Simulation summary

Li5NBr2 (P4/mmm) / r2SCAN+rVV10 / magnetic moment per formula unit 0.00 μB
F4N2NiO2 (P2_1/c, monoclinic) / r2SCAN+rVV10 / magnetic moment per formula unit 0.00 μB
Sc2MnFeIr2Al2 (P-4m2) / PBEsol+SOC (remark: another spin order may be lower) / magnetic moment per formula unit 2.96 μB
Rh5Co intermetallic (P4/mmm, tetragonal) / optB88-vdW / magnetic moment per formula unit 0.00 μB